Calculated properties

Crystal	Symmetry	Functional	Volume of the conventional unit cell [Å³]	Number of formula units Z	Volume per atom [Å³]
orthorhombic VMo3Ge4Si4	Imm2, no. 44	DFT-PBEsol	333.7	2	13.90